DFT results

crystal & space group & system & functional & remark & result \\
\hline
Ge$_2$Mn$_3$Nb$_3$Si & P$\bar{6}$2m & - & r²SCAN & - & d ln M/d ln V 1.09; bulk modulus under hydrostatic loading 158 GPa \\
Ag$_3$PSe$_4$ & Pmn2$_1$ & interstitial H atom & the study of a defect in DD-RSH-CAM (with r²SCAN's lattice and size correction) & - & depth of the defect donor level below the conduction band edge (DD-RSH-CAM functional) 0.83 eV; DD-RSH-CAM acceptor ionisation energy of the defect, measured from the valence band edge 1.12 eV; min(E$_T$ − E$_V$, E$_C$ − E$_T$) for the deepest defect level in DD-RSH-CAM 0.83 eV; E$_f$(H_i⁺) at the VBM (DD-RSH-CAM, relative to H$_2$ gas) 0.55 eV \\
Hg1 Sc2 Se4 & Fd$\bar{3}$m & - & r²SCAN+rVV10 & - & convex hull distance ΔE$_{hull}$ 11 meV atom⁻¹; cohesion energy 4.33 eV atom⁻¹; crystal density 5.66 g/cm^3; spin-orbit-corrected formation energy per atom -1.475 eV atom⁻¹ \\
AlGeLa & P6$_3$/mmc & - & r²SCAN & - & Fermi-level DOS projected onto La 5d orbitals (per eV per La atom) 0.28; Fermi-level DOS projected onto La 4f orbitals (per eV per La atom) 0.093; Fermi-level DOS projected onto Al 3p orbitals (per eV per Al atom) 0.12; Fermi-level DOS projected onto Ge 4s orbitals (per eV per Ge atom) 0.052; Fermi-level DOS projected onto Ge 4p orbitals (per eV per Ge atom) 0.085 \\
Au$_2$MgS$_2$ & C222 & - & r²SCAN+rVV10 & - & formation energy -0.6 eV atom⁻¹ \\
BiCl$_5$LiTl & C2/c & - & r²SCAN+rVV10 & - & number of electrons in occupied 3p states per Cl atom 5.5; centre of gravity of the occupied Cl 3p states with respect to the top of the valence band -1.70 eV \\
monoclinic O$_4$SiSr$_2$ & - & K substituting for Sr (8-fold site), 1 in 8 & r²SCAN & - & total magnetization of the cell 0.997 μ_B; largest local spin magnetic moment μ$_{spin}$ 0.381 μ_B \\
InVO4 & Cmcm & - & GGA-PBEsol & - & lowest optical-branch frequency at the BZ center (negative for an imaginary mode) 101.8 1/cm; mean electronic dielectric constant ε$_∞$ 4.165; mean long-wavelength refractive index 2.041 \\
ordered Ga$_{0.5}$Al$_{0.5}$N(100) surface & Pmc2$_1$ & GaN termination above AlN, from the bulk band edges & HSE & - & surface ionization energy 6.8 eV \\
Ca$_4$GeS$_5$ & I4 & - & HSE & - & mean atomic volume 23 Å³/atom \\
HfMgO$_6$W & P4$_2$nm & - & r²SCAN & - & single-axis rms displacement u$_{rms}$ (Mg, 298 K) 0.074 Å; single-axis rms displacement u$_{rms}$ (Hf, 298 K) 0.069 Å; single-axis rms displacement u$_{rms}$ (W, 298 K) 0.059 Å; single-axis rms displacement u$_{rms}$ (O, 298 K) 0.075 Å \\
B$_3$Ga$_5$P$_8$ & R3m & - & r²SCAN & without LO-TO splitting & ω$_{max}$(Γ) 730 1/cm \\